Q: What does DFT (r2SCAN) give for ZrNiRhPt (Pmmm, no. 47)?
A: The ρ × λ (worst axis) is 18.0 ×10⁻¹⁶ Ω m² and the degree of spin polarization of the current is -15 %.

Q: What does DFT (r2SCAN) give for the (1 0 0) surface plane of CdHgOSe (Pca2₁, no. 29) (film thickness 6.7 Å)?
A: The surface energy per unit area is 0.34 J m-2.